First-principles data

We ran r²SCAN on InAl3P3Sb (P3m1) (on the lattice of InAl3P3As) and found that its average nearest-neighbor distance is 2.386 Å and its mean bond length between the Sb site and its 4 nearest neighbours is 2.544 Å.
We ran HSE06 on a (11-20)-oriented surface of cerium titanium oxide (CeTi2O6) (P-31m) (10.1 Å thick film) and found that its average nearest-neighbor distance is 1.894 Å, its slab thickness between the outermost nuclei is 9.307 Å and its shortest interatomic distance d_min is 1.805 Å.
We ran r²SCAN on yttrium indium sulfide (YInS2) (R-3m) (lattice fixed to that of YInSe2) and found that its average nearest-neighbor distance is 2.950 Å and its mean bond length between the S site and its 6 nearest neighbours is 3.091 Å.
We ran r²SCAN on rhombohedral LaFeO3 (under uniaxial strain of +2% in the [11-20] direction, other dimensions fixed) and found that its average nearest-neighbor distance is 2.103 Å.